## Zr3Co (space group Cmcm)
r2SCAN results
D_calc: 6.93 g cm⁻³
formation energy ΔE_cp relative to the most competing phases: 24 meV per atom
E_coh: 5.58 eV atom⁻¹
N(E_F): 0.98 per eV per atom
experiment: density = 7.07 g/cm³ (PuBr3 (BRe3) type)

## Li5Ni8Al5O18 (space group Cm)
r2SCAN+U results
maximum atomic magnetic moment μ_max: 1.67 Bohr magnetons
net magnetization: 0.00 T
ferromagnetic stabilization energy relative to the lowest competing magnetic order: -110 meV per magnetic atom

## Gd5Si2Sb2 (space group Cmce)
PBE results
volume per atom: 27 Å^3/atom

## ThMg2Ge2 (space group P-3m1)
r2SCAN+rVV10 results
effective mass of electrons: 0.24 mₑ

## Li2CP2 (space group I4/mmm)
WC results
remark: doubtful
effective mass of electrons: 0.34 mₑ

## BaIr2 (space group P6/mmm)
r2SCAN+rVV10 results
D_calc: 11.32 g cm⁻³
formation energy ΔE_cp relative to the most competing phases: 201 meV per atom
E_coh: 5.90 eV atom⁻¹
N(E_F): 1.00 per eV per atom

## ordered Mg0.5Zn0.5Te (space group P-4m2), under biaxial strain of +1% in the (001) plane, other dimensions fixed
MS2 results
calculated lowest direct band-gap energy E_dir: 1.915 eV

## Tm6O7Se2 (space group P-3m1)
r2SCAN results
volume per atom: 15 Å^3/atom

## SrNiP (space group P6_3/mmc)
PBEsol results
smallest principal value of the phonon-limited resistivity tensor at room temperature: 15.43 uOhm cm
ρ_max/ρ_min over crystal directions: 29.43
resistivity of a square wire of width 8 nm at room temperature: 23.2 uOhm cm

## Cs2TiF6 (space group P-3m1)
r2SCAN+rVV10 results
D_calc: 4.44 g cm⁻³
formation energy ΔE_cp relative to the most competing phases: -54 meV per atom
E_coh: 4.91 eV atom⁻¹
experiment: density = 4.1 g/cm³

## K2SnP2 (space group Ibam)
PBE results
D_calc: 2.66 g cm⁻³
E_coh: 2.75 eV atom⁻¹

## CuHgSCl (space group Pmma)
r2SCAN results
optical dielectric constant calculated with r2SCAN: 5.83

## Ti3N2H (space group R3m)
r2SCAN results
E_form: -1.5 eV atom⁻¹

## Fe2CoNi (space group Cmmm)
EAM (force field) results
lowest Γ-point phonon frequency excluding acoustic modes (imaginary reported as negative): 85.92 1/cm

## ordered In0.5Ga0.5Sb (space group P4/mmm)
PBE results
remark: doubtful
mean magnitude of the group velocity on the Fermi surface: 8.307 10⁵ m/s

## B2 AuZn (space group Pm-3m), +1.6% biaxial strain in the (001) plane, other dimensions held
PBEsol results
nearest-neighbor distance averaged over all atoms: 2.738 Å
d_min(Zn–first shell): 2.738 Å
largest Zn–ligand distance in the first coordination shell: 2.738 Å

## RbBrClF (space group P4mm)
HSE06 results
calculated smallest valence-to-conduction band separation at the same k-point: 3.45 eV

## AgCd (space group Pm-3m), uniaxial strain ∥ [111]: -2.4%
r2SCAN results
remark: doubtful
E(ε) − E(0): 4.249 meV per atom

## ordered GaSb0.25As0.5P0.25 (space group I-42m), temperature: 300
self-consistent phonons (a learned potential corrected by r2SCAN, on DFT's structure as the potential relaxed it when warm) results
SCPH lowest static phonon frequency of the superlattice at room temperature with an interatomic potential corrected to the r2SCAN level: 43 1/cm
static ω of the softest cell-doubling phonon (T = 300 K, SCPH, r²SCAN-corrected ML potential): 60 1/cm
lowest static optical phonon frequency at Γ (SCPH, r²SCAN-corrected potential, 300 K): 76 1/cm
lowest optical ω_static(Γ), if polar (SCPH, 300 K, r2SCAN-corrected MLP): 76 1/cm
SCPH anharmonicity parameter σ at room temperature with an interatomic potential corrected to the r2SCAN level: 0.18
volume at room temperature from SCPH with an r2SCAN-corrected machine-learned potential: 23.63 Å^3/atom

## Hf2NCl2 (space group R-3m)
rev-vdW-DF2 results
total magnetic moment per atom: 0.0 μB per atom

## ZrSiC2 (space group P3m1)
MACE-MPA-0 (machine-learned potential) results
remark: without LO-TO splitting
top zone-centre optical mode: 650 1/cm

## BaCrUO7 (space group Cmcm)
r2SCAN+rVV10 results
calculated VBM–CBM gap: 0.5 eV

## BaYO(BO3) (space group P-6)
r2SCAN results
volume per atom: 14 Å^3/atom

## hexagonal WC (space group P-6m2), +2% biaxial strain in the (0001) plane
SevenNet-0 (machine-learned potential) results
lowest Γ-point phonon frequency excluding acoustic modes (imaginary reported as negative): 386.3 1/cm

## ordered Sn0.5Ge0.5 (space group P6_3mc)
PET-MAD-S 1.6 (machine-learned potential) results
single-crystal elastic constant C44: 23.17 GPa
Poisson's ratio ν_H in the Hill approximation: 0.272
empirically estimated Vickers hardness: 4.127 GPa
polycrystalline longitudinal elastic wave velocity v_l: 3.996 km s⁻¹
S-wave velocity of the polycrystalline material: 2.236 km s⁻¹
Debye temperature (elastic): 241.0 K

## 1T-PtSSe, ultrathin sheet, 4-layer-thick film
PBE+D3(BJ) results
energy of cleavage: 0.7 J m-2

## Sr2La2MoO8 (space group P-1)
r2SCAN results
total magnetic moment per atom: 0.0 μB per atom

## Ga2S2Te (space group I4_1md), Pb substitutional on Ga (Pb(Ga)), 1 in every 12 substituted
rVV10 results
total magnetic moment per cell: 0.991 Bohr magnetons
maximum spin magnetic moment on a single atom: 0.219 Bohr magnetons

## Li3Mn5N8 (space group R-3m)
r2SCAN results
maximum atomic magnetic moment μ_max: 3.00 Bohr magnetons
net magnetization: 1.20 T
absolute spin polarisation at the Fermi level: 99 %
ferromagnetic stabilization energy relative to the lowest competing magnetic order: 12 meV per magnetic atom

## Co5Ru3P4 (space group Pm)
r2SCAN results
maximum atomic magnetic moment μ_max: 1.50 Bohr magnetons
net magnetization: 0.50 T
absolute spin polarisation at the Fermi level: 38 %
ferromagnetic stabilization energy relative to the lowest competing magnetic order: 17.4 meV per magnetic atom

## ordered PbS0.375Se0.625 (space group Pm), (001) in-plane biaxial strain of +1.6%
mBJ results
remark: doubtful
directionally averaged hole effective mass (harmonic mean): 0.202 mₑ

## titanium orthosilicate (TiSiO4) (space group F-43m)
PET-OMAD-S (machine-learned potential) results
G_H: 24.21 GPa
E_Hill: 67.76 GPa
Poisson's ratio ν_H in the Hill approximation: 0.399
polycrystalline longitudinal elastic wave velocity v_l: 8.759 km s⁻¹
S-wave velocity of the polycrystalline material: 3.584 km s⁻¹
Debye temperature (elastic): 441.0 K